DFT results

crystal & space group & method & remark & result \\
\hline
monoclinic WO3 & P2_1/c & DFT-PBE & - & volume of the unit cell (32 atoms) 459.0 Å³ \\
Sr2ZrMnO6 & P4/mmm & PET-OMat-S (machine-learned potential) & not the ground state & unit cell volume 130.1 Å³; number of formula units Z 1 \\
CaCd3Zn2N2As2 & Pm & DFT-PBEsol & - & unit cell volume 178.4 Å³; number of atoms in the cell 10 \\
CeB4 & P4/mbm & DFT-PBEsol & - & conventional cell volume (20 atoms) 205.4 Å³ \\
HfPb2O6 & P-31m & MACE-MPA-0+D3(BJ) (machine-learned potential) & - & volume of the conventional unit cell (Z = 1) 121.2 Å³ \\
GaAl2B2N5 & R3m & DFT-PBEsol & - & unit-cell volume (hexagonal axes, 30 atoms) 264.9 Å³ \\
Ta6W5Ru & Immm & DFT-r2SCAN & - & unit cell volume 398.4 Å³; number of atoms in the cell 24 \\
Mg3ZrIr4 & P4/mmm & DFT-PBEsol & - & unit cell volume (Z = 1) 122.4 Å³ \\
Sr2PtAu3Sn4 & P-4m2 & DFT-r2SCAN & - & cell volume 247.4 Å³; number of atoms in the cell 10 \\
MgZnAl4O8 & F-43m & DFT-PBEsol & - & conventional cell volume 531.7 Å³; number of formula units Z 4 \\
KUCl6 & C2 & r²SCAN+U & - & unit-cell volume (Z = 2) 576.5 Å³ \\
Pt3TeSe5 & P3m1 & r²SCAN+rVV10 & doubtful: it relaxed to a cell whose proportions differ from the given one's by over 8% & unit cell volume 195.0 Å³; number of atoms in the cell 9; volume per atom 21.67 Å³ \\
Cu4Mo5O17 & P-1 & r²SCAN+U & - & unit-cell volume (52 atoms) 635.4 Å³; volume per atom 12.22 Å³ \\
NaCl-type CaS & - & PBE+D3 & - & conventional cell volume (8 atoms) 182.1 Å³ \\
CaTe3 & P4/mmm & DFT-PBEsol & - & conventional cell volume 126.2 Å³; number of formula units Z 1 \\
AlB5N6 & Amm2 & GFN1-xTB (tight binding) & doubtful: it relaxed to a cell whose proportions differ from the given one's by over 8% & unit-cell volume (Z = 2) 262.9 Å³ \\